Calculated properties

Compound	Symmetry	Functional	Remark	Result
CaPt$_6$Ga$_{12}$	R$\bar{3}$m	r²SCAN	-	unit cell volume (hexagonal axes, 57 atoms) 971.9 Å³
Mn6SbO12	R-3	r²SCAN	-	unit cell volume (hexagonal axes) 1188 Å³; number of atoms in the cell 114
Fe	Fm-3m	LAK	doubtful	unit cell volume 41.53 Å³; number of atoms in the cell 4; volume per atom 10.38 Å³
VLiI$_2$F	P2/m	PBEsol	-	unit cell volume 117.2 Å³; number of atoms in the cell 5
OsAu$_5$	Cmmm	PBEsol	-	unit cell volume 197.6 Å³; number of formula units Z 2
Ca$_2$YAgSe$_4$	P2/m	r2SCAN+rVV10	-	unit cell volume (Z = 1) 198.0 Å³
Ta$_3$W$_6$NbCo$_2$	Immm	PBEsol	-	unit cell volume 369.8 Å³; number of formula units Z 2; volume per atom 15.41 Å³
LaIrGe$_3$	I4mm	rev-vdW-DF2	-	unit cell volume 207.0 Å³; number of atoms in the cell 10